DFT results

crystal, space group, system, method, remark, theoretical band-gap energy [eV], expt.
thallium cadmium chloride, "Pnma, no. 62", -, HSE06+D3, -, 4.12, -
Au2F, "C2, no. 5", -, r²SCAN, -, 0.00, -
MgAl2SiF12, R-3, -, r²SCAN, -, 7.91, -
CaRuPb2O6, "R3, no. 146", "ordered, space group R3, 71% unlike pairs", HSE06, doubtful, 0.27, -
Ba2ZnHfS5, Cmc21, -, r²SCAN+rVV10, -, 1.32, -
Gd2W4O15, "P2_1/c, no. 14", -, r²SCAN+U, -, 4.50, -
Ca2NiTiO6, "R-3, no. 148", -, HSE06, -, 2.06, -
Cs2InSb, "Amm2, no. 38", -, HSE06, -, 0.61, -
PbHg3Te4, "P-43m, no. 215", -, r²SCAN0, -, 1.02, -
C4H10INO, "P2_1/c, no. 14", -, HSE06, -, 5.61, -
BaB2S4, "R-3c, no. 167", -, r²SCAN+rVV10, -, 3.20, -
LiGaPb2O6 (10-10), "P-31m, no. 162", film thickness 9.3 Å, HSEsol, -, 1.70, -
LaAuO2, "Pnnm, no. 58", -, r²SCAN, -, 2.63, -
ZnCr2O4, Fd-3m, on the r2SCAN+U structure, HSE06, -, 4.62, -
Rb2PaPo3, C2/m, -, HSE06, -, 2.44, -
NiTaF6, "Fm-3m, no. 225", -, PBEsol+DMFT, "doubtful: the run may have ended in a false, metastable or unconverged electronic or spin state", 0.00, -
C8H12FeK2N12, R-3, -, HSE06, -, 5.74, -
MgInCrO4, "P4_122, no. 91", -, HSE06, -, 4.13, -
beta-WB, Cmcm, +0.8% uniaxial strain along [010], HISS+SOC, -, 0.00, "unstrained WB (β, orthorhombic Bf CrB-type, Cmcm): band gap 0 eV (metallic, no gap)"
tetragonal SiS2, I-42d, -, GAM, -, 3.60, -
C4H4S2, P21, -, r²SCAN+D3(BJ)-ATM, -, 2.02, -
C6Cl2N2S4, "P2_1/c, no. 14", P = 4 GPa, HSE06+D3(BJ), -, 0.95, -
NaTi(HF2)F4, "C2/c, no. 15", -, HSEsol, -, 6.96, -
Hf3TiS2Se6, C2/m, "sheet, 2 layers", optPBE-vdW, -, 0.18, -